DFT results

- rock-salt NbC (Fm-3m), (001) plane strained biaxially by +2%: PBE resistivity times mean free path, ρλ (in the basal plane) 7.397 10⁻¹⁶ Ω m², resistivity times mean free path, ρλ (along c) 7.257 10⁻¹⁶ Ω m², energy relative to the unstrained cell 19.16 meV/atom, mean in-plane stress, positive in tension 13.16 GPa
- 2H-CuAlO₂ (P6₃/mmc), (10-10)-oriented surface: HSE06, with the vacuum from r²SCAN surface ionisation energy by HSE06 6.00 eV, surface electron affinity by HSE06 2.52 eV
- barium holmium nickel oxide BaHoNi₂O₅ (P4/mmm): r²SCAN (remark: 4f moments left out) largest atomic moment 1.17 μB, magnetisation 0.00 T, size of the spin polarisation at Fermi level 0.0 %, lead of parallel spins over the best other order -155 meV per magnetic atom
- Mg₂TiSiO₆ (R3), (10-10) plane strained biaxially by +1.6%: r²SCAN hole mass (harmonic mean over directions) 1.675 m_e, energy relative to the unstrained cell 4.984 meV/atom, mean in-plane stress, positive in tension 5.551 GPa
- AuGa2 (Fm-3m): PBEsol electron-phonon coupling constant λ 0.520, electrons' mean free path at 300 K 11.35 nm [observed: electron–phonon coupling constant = 0.442 (fluorite, single crystal, by McMillan's formula, from measured Tc, assuming mu* = 0.1)]
- RuIr (P4/mmm): PBEsol density of states within about 0.2 eV of the Fermi level 0.880 states/eV per atom, shear modulus (Hill average) 246.8 GPa, Young's modulus (Hill average) 605.7 GPa, elastic constant C11 739.9 GPa, elastic constant C12 131.1 GPa, elastic constant C13 242.2 GPa
- cobalt hydride Co₂H (I4₁/amd): r²SCAN largest atomic moment 1.64 μB, magnetisation 1.61 T, size of the spin polarisation at Fermi level 70 %, lead of parallel spins over the best other order 153 meV per magnetic atom
- Nb-Pt-Al compound NbPtAl₂ (Fm-3m): PBE density 9.08 g/cm³, energy above competing phases 291 meV/atom, cohesive energy 5.28 eV/atom, states at Fermi level 1.00 per eV per atom